Simulation summary

With DFT (r2SCAN), we obtain for SrHgSi in No. 194 a cell volume V of 157.1 Å³ and a number of atoms in the cell of 6.
Calculations on W₃PN₂ in No. 190 with SevenNet-l3i5 (machine-learned potential) yield a cell volume V (Z = 2) of 139.8 Å³ and a volume per atom of 11.65 Å³.
With DFT-PBEsol, we obtain for Zr₂Rh₂Ag in No. 127 a cell volume V (Z = 2) of 176.9 Å³ and a volume per atom of 17.69 Å³.
Calculations on Li₈SnSiO₈ in No. 38 with DFT (r2SCAN) yield a cell volume V (36 atoms) of 348.0 Å³.
Calculations on ZrSi2 in P6222 with PET-OMAD-S (machine-learned potential) yield a cell volume V (Z = 3) of 146.2 Å³.
With rev-vdW-DF2, we obtain for BaScPd₂Ga₂ in No. 164 a cell volume V (6 atoms) of 133.4 Å³.
Calculations on Cs₃In₂Cl₉ in No. 167 with r2SCAN+rVV10 yield a cell volume V (hexagonal axes) of 2491 Å³ and a number of formula units Z of 6.
With r2SCAN+D3(BJ), we obtain for TiSnSe₄ in No. 13 a cell volume V (12 atoms) of 293.8 Å³ and a volume per atom of 24.48 Å³.
With DFT-PBEsol, we obtain for NaBH₃ in No. 12 a cell volume V (Z = 4) of 189.4 Å³ and a volume per atom of 9.470 Å³.
With DFT-PBEsol, we obtain for Hg₃SeTe₂ in No. 156 a cell volume V (6 atoms) of 196.3 Å³ and a volume per atom of 32.72 Å³.
Calculations on Ba₂Pb in No. 225 with hybrid DFT (HSE06) yield a cell volume V (Z = 4) of 614.9 Å³.
With DFT (r2SCAN), we obtain for Ti₃Rh₂Pd₃ in No. 189 a cell volume V of 121.7 Å³, a number of formula units Z of 1 and a volume per atom of 15.21 Å³.